TaCu4Zn5 [P4/mmm] by r2SCAN => Ta 5d electron count per atom (filled states) 4.5, centre of gravity of the occupied Ta 5d states with respect to the Fermi energy -2.16 eV, Cu 3d electron count per atom (filled states) 9.8, centre of gravity of the occupied Cu 3d states with respect to the Fermi energy -3.38 eV, Zn 3d electron count per atom (filled states) 10, centre of gravity of the occupied Zn 3d states with respect to the Fermi energy -7.66 eV
YZnAl<sub>2</sub> [Cmcm] by r2SCAN => Y 4d electron count per atom (filled states) 2.4, centre of gravity of the occupied Y 4d states with respect to the Fermi energy -2.30 eV, Zn 3d electron count per atom (filled states) 9.9, centre of gravity of the occupied Zn 3d states with respect to the Fermi energy -8.01 eV, Al 3p electron count per atom (filled states) 2.5, centre of gravity of the occupied Al 3p states with respect to the Fermi energy -3.19 eV
LaRh<sub>4</sub>As<sub>3</sub> [P4/mmm] by r2SCAN => La 5d electron count per atom (filled states) 2.1, centre of gravity of the occupied La 5d states with respect to the Fermi energy -2.95 eV, La 4f electron count per atom (filled states) 0.2, centre of gravity of the occupied La 4f states with respect to the Fermi energy -1.83 eV, Rh 4d electron count per atom (filled states) 8.2, centre of gravity of the occupied Rh 4d states with respect to the Fermi energy -3.05 eV
YSc<sub>3</sub>(BO<sub>3</sub>)<sub>4</sub> [R32] by r2SCAN => O 2p electron count per atom (filled states) 5.0, centroid of the occupied O 2p PDOS (E<sub>VBM</sub> = 0) -2.71 eV
Ba2SrZn2Ge2 [R-3m] by r2SCAN+rVV10 => Ge 4p electron count per atom (filled states) 4.3, centre of gravity of the occupied Ge 4p states with respect to the Fermi energy -2.16 eV
NpAm<sub>4</sub>O<sub>10</sub> [I4/mmm] by r2SCAN => Np 6d electron count per atom (filled states) 1.4, centre of gravity of the occupied Np 6d states with respect to the Fermi energy -4.74 eV, Np 5f electron count per atom (filled states) 3.7, centre of gravity of the occupied Np 5f states with respect to the Fermi energy -1.31 eV, Am 6d electron count per atom (filled states) 1.2, centre of gravity of the occupied Am 6d states with respect to the Fermi energy -4.33 eV
Sr<sub>2</sub>PtAuAl<sub>4</sub> [Amm2] by r2SCAN => Pt 5d electron count per atom (filled states) 9.1, centre of gravity of the occupied Pt 5d states with respect to the Fermi energy -4.09 eV, Au 5d electron count per atom (filled states) 9.6, centre of gravity of the occupied Au 5d states with respect to the Fermi energy -5.83 eV, Al 3p electron count per atom (filled states) 2.5, centre of gravity of the occupied Al 3p states with respect to the Fermi energy -2.86 eV
CeNb<sub>6</sub>Cl<sub>18</sub> [R-3] by r2SCAN+U => Ce 5d electron count per atom (filled states) 1.5, Ce 4f electron count per atom (filled states) 1.2, centroid of the occupied Ce 4f PDOS (E<sub>VBM</sub> = 0) -0.78 eV, Nb 4d electron count per atom (filled states) 3.8, centroid of the occupied Nb 4d PDOS (E<sub>VBM</sub> = 0) -3.32 eV, Cl 3p electron count per atom (filled states) 5.3
LaY3B24 [Pmmm] by r2SCAN => B 2p electron count per atom (filled states) 2.5, centre of gravity of the occupied B 2p states with respect to the Fermi energy -6.14 eV
LaMg2PtAu [I4mm] by r2SCAN => La 5d electron count per atom (filled states) 2.2, centre of gravity of the occupied La 5d states with respect to the Fermi energy -2.59 eV, La 4f electron count per atom (filled states) 0.2, centre of gravity of the occupied La 4f states with respect to the Fermi energy -2.21 eV, Pt 5d electron count per atom (filled states) 9.3, centre of gravity of the occupied Pt 5d states with respect to the Fermi energy -3.35 eV
Zr<sub>2</sub>Ni<sub>9</sub>Sb [P4/mmm] by r2SCAN => Sb 5p electron count per atom (filled states) 3.6, centre of gravity of the occupied Sb 5p states with respect to the Fermi energy -5.43 eV
La2SnBi4 [I4/mmm] by r2SCAN+rVV10 => La 5d electron count per atom (filled states) 2.1, La 4f electron count per atom (filled states) 0.2, centre of gravity of the occupied La 4f states with respect to the Fermi energy -1.16 eV, Sn 5s electron count per atom (filled states) 1.6, centre of gravity of the occupied Sn 5s states with respect to the Fermi energy -6.94 eV, Sn 5p electron count per atom (filled states) 2.4
Ba<sub>2</sub>CuF<sub>6</sub> [Cmce] by r2SCAN => Ba 5p electron count per atom (filled states) 5.9, centroid of the occupied Ba 5p PDOS (E<sub>VBM</sub> = 0) -10.63 eV, Cu 3d electron count per atom (filled states) 9.1, centroid of the occupied Cu 3d PDOS (E<sub>VBM</sub> = 0) -1.98 eV, F 2p electron count per atom (filled states) 5.8, centroid of the occupied F 2p PDOS (E<sub>VBM</sub> = 0) -3.53 eV
BaPtSn2Si [I4mm] by r2SCAN => Sn 5p electron count per atom (filled states) 2.8, centre of gravity of the occupied Sn 5p states with respect to the Fermi energy -3.30 eV, Si 3p electron count per atom (filled states) 3.0, centre of gravity of the occupied Si 3p states with respect to the Fermi energy -3.11 eV
Zr<sub>2</sub>CoZn<sub>3</sub> [R-3m] by r2SCAN => Zr 4d electron count per atom (filled states) 3.5, centre of gravity of the occupied Zr 4d states with respect to the Fermi energy -1.69 eV, Co 3d electron count per atom (filled states) 7.8, centre of gravity of the occupied Co 3d states with respect to the Fermi energy -2.35 eV, Zn 3d electron count per atom (filled states) 9.9, centre of gravity of the occupied Zn 3d states with respect to the Fermi energy -7.31 eV
Cs<sub>6</sub>MgBr<sub>8</sub> [Fm-3m] by r2SCAN+rVV10 => Cs 5p electron count per atom (filled states) 6.0, centroid of the occupied Cs 5p PDOS (E<sub>VBM</sub> = 0) -6.59 eV, Br 4p electron count per atom (filled states) 5.8, centroid of the occupied Br 4p PDOS (E<sub>VBM</sub> = 0) -0.67 eV
Cs2EuCl5 [Pnma] by r2SCAN+rVV10 => Cs 5p electron count per atom (filled states) 6.0, centroid of the occupied Cs 5p PDOS (E<sub>VBM</sub> = 0) -6.13 eV, Eu 5d electron count per atom (filled states) 1.8, Eu 4f electron count per atom (filled states) 6.3, centroid of the occupied Eu 4f PDOS (E<sub>VBM</sub> = 0) -1.03 eV, Cl 3p electron count per atom (filled states) 5.5
C<sub>10</sub>H<sub>8</sub>N<sub>2</sub>O<sub>3</sub>S [P-1] by r2SCAN+rVV10 => N 2p electron count per atom (filled states) 3.6, centroid of the occupied N 2p PDOS (E<sub>VBM</sub> = 0) -5.04 eV, S 3p electron count per atom (filled states) 1.5, centroid of the occupied S 3p PDOS (E<sub>VBM</sub> = 0) -6.25 eV
Ag<sub>2</sub>AuAl [C2/m] by r2SCAN => Ag 4d electron count per atom (filled states) 9.8, centre of gravity of the occupied Ag 4d states with respect to the Fermi energy -5.27 eV, Au 5d electron count per atom (filled states) 9.7, centre of gravity of the occupied Au 5d states with respect to the Fermi energy -5.05 eV, Al 3p electron count per atom (filled states) 2.6, centre of gravity of the occupied Al 3p states with respect to the Fermi energy -4.03 eV
Co<sub>3</sub>MnN<sub>4</sub> [I-42m] by r2SCAN => Co 3d electron count per atom (filled states) 7.3, centre of gravity of the occupied Co 3d states with respect to the Fermi energy -2.85 eV, Mn 3d electron count per atom (filled states) 5.3, centre of gravity of the occupied Mn 3d states with respect to the Fermi energy -3.40 eV, N 2p electron count per atom (filled states) 4.2, centre of gravity of the occupied N 2p states with respect to the Fermi energy -5.34 eV
GeBr<sub>2</sub> [P2<sub>1</sub>/c] by r2SCAN+rVV10 => Ge 4s electron count per atom (filled states) 1.9, centroid of the occupied Ge 4s PDOS (E<sub>VBM</sub> = 0) -5.87 eV, Ge 4p electron count per atom (filled states) 1.7, Br 4p electron count per atom (filled states) 5.2, centroid of the occupied Br 4p PDOS (E<sub>VBM</sub> = 0) -2.04 eV
La<sub>2</sub>ScZrSb<sub>4</sub> [P2/m] by r2SCAN+rVV10 => La 5d electron count per atom (filled states) 2.1, La 4f electron count per atom (filled states) 0.2, centre of gravity of the occupied La 4f states with respect to the Fermi energy -1.74 eV, Sc 3d electron count per atom (filled states) 1.8, centre of gravity of the occupied Sc 3d states with respect to the Fermi energy -2.24 eV, Zr 4d electron count per atom (filled states) 2.9
C10H10ClNO4 [P21/m] by r2SCAN+rVV10 => N 2p electron count per atom (filled states) 3.9, centroid of the occupied N 2p PDOS (E<sub>VBM</sub> = 0) -7.27 eV, Cl 3p electron count per atom (filled states) 5.1, centroid of the occupied Cl 3p PDOS (E<sub>VBM</sub> = 0) -2.55 eV
LaYAu [P4/nmm] by r2SCAN => La 5d electron count per atom (filled states) 2.3, centre of gravity of the occupied La 5d states with respect to the Fermi energy -1.10 eV, La 4f electron count per atom (filled states) 0.1, centre of gravity of the occupied La 4f states with respect to the Fermi energy -1.51 eV, Y 4d electron count per atom (filled states) 2.1, centre of gravity of the occupied Y 4d states with respect to the Fermi energy -1.78 eV